Q: What does SevenNet-l3i5 (machine-learned potential) give for Ba4Sr2AlGaO2 [I4/mmm]?
A: The conventional cell volume is 636.8 Å³ and the number of atoms in the cell is 20.

Q: What does PBE+D4 give for MgZnTe2 [R3m]?
A: The conventional cell volume (hexagonal axes) is 372.1 Å³ and the number of formula units Z is 3.

Task: estimate the PBEsol result for HfSn3O8 [Pmmm].
Answer: conventional cell volume 147.1 Å³ and number of atoms in the cell 12

Q: What does PBEsol give for AgCuSn [Imm2]?
A: The conventional cell volume (Z = 2) is 103.5 Å³ and the volume per atom is 17.26 Å³.

Task: estimate the r²SCAN result for PbAl2ZrO6 [R32].
Answer: conventional cell volume (hexagonal axes, Z = 3) 313.7 Å³

Task: estimate the PET-OMAD-S (machine-learned potential) result for Pb4Sn2Mg2Te3S5 [P1].
Answer: conventional cell volume 429.9 Å³ and number of formula units Z 1

Task: estimate the PET-MAD-S 1.6 (machine-learned potential) result for Pb2SiC2 [R3m] (remark: doubtful: it relaxed to a cell whose proportions differ from the given one's by over 8%).
Answer: conventional cell volume (hexagonal axes, Z = 6) 640.3 Å³

Task: estimate the PBE result for MnS [Fm-3m] (remark: doubtful).
Answer: conventional cell volume 135.4 Å³, number of formula units Z 4 and volume per atom 16.92 Å³

Task: estimate the r²SCAN result for Ca7Si16O39 [R3].
Answer: conventional cell volume (hexagonal axes) 2902 Å³, number of atoms in the cell 186 and volume per atom 15.60 Å³

Task: estimate the MACE-MPA-0 (machine-learned potential) result for CsAgH4SO5 [Cm].
Answer: conventional cell volume (Z = 2) 375.9 Å³

Q: What does r²SCAN+U give for CuNi4O5 [P-1]?
A: The conventional cell volume is 184.4 Å³ and the number of formula units Z is 2.

Task: estimate the PET-OMAD-S (machine-learned potential) result for CuBiS2 [R-3m].
Answer: conventional cell volume (hexagonal axes) 320.1 Å³ and number of atoms in the cell 12

Q: What does r²SCAN give for PrMn4Al8 [I4/mmm]?
A: The conventional cell volume (Z = 2) is 415.2 Å³.

Q: What does r²SCAN give for Sn6B3O9BrCl2 [R3]?
A: The conventional cell volume (hexagonal axes) is 1174 Å³ and the number of atoms in the cell is 63.

Q: What does SOGGA give for Ti2Mo [Fmmm]?
A: The conventional cell volume is 190.4 Å³ and the number of atoms in the cell is 12.

Task: estimate the r²SCAN result for CsAuHgTe2 [Cmme].
Answer: conventional cell volume (20 atoms) 759.5 Å³ and volume per atom 37.98 Å³